DFT results

compound & symmetry & theory & resistivity rise at 300 K [% per K] & resistivity at 77 K [μΩ cm] & resistivity of 8nm wire along best of three axes at 300 K [μΩ cm] & current weighted mean free path at 300 K [nm] & Drude lifetime at 300 K [fs] & electronic thermal conductivity by Wiedemann Franz at 300 K [W/(m K)] \\
\hline
tetragonal Nb4NiP & P4/mcc & DFT-r2SCAN & 0.37 & 9.6 & 62 & 2.5 & 7.7 & 10 \\
hexagonal Zr5CSb3 & P63/mcm & PBEsol with spin–orbit coupling & 0.38 & 20 & 99 & 2.2 & 7.5 & 5.2 \\
Zr5Te4 & I4/m & DFT-r2SCAN & 0.36 & 14 & 110 & 3.5 & 9.4 & 8.9 \\
hexagonal LaMgPd & P-62m & DFT-r2SCAN & 0.35 & 13 & 57 & 3.5 & 8.0 & 11 \\
tetragonal Ru4Al3B2 & P4/mmm & DFT-r2SCAN & 0.40 & 2.0 & 19 & 18 & 25 & 43 \\
Ta5Sb4 & I4/m & DFT-r2SCAN & 0.35 & 8.5 & 59 & 5.9 & 12 & 16 \\
tetragonal ZrAgSn2 & P4/nmm & PBEsol with spin–orbit coupling & 0.35 & 5.1 & 47 & 6.6 & 11 & 25 \\
CaPd2Si2 & I4/mmm & DFT-r2SCAN & 0.37 & 2.8 & 26 & 6.8 & 9.5 & 40 \\
rhombohedral Pd3Se2 & R32 & DFT-r2SCAN & 0.36 & 4.3 & 45 & 9.1 & 16 & 28 \\
filled skutterudite BaRu4P12 & - & DFT-r2SCAN & 0.41 & 7.8 & 160 & 8.9 & 18 & 8.4 \\
tetragonal Au4Al3 & I4/mmm & PBEsol with spin–orbit coupling & 0.35 & 4.5 & 37 & 12 & 12 & 36 \\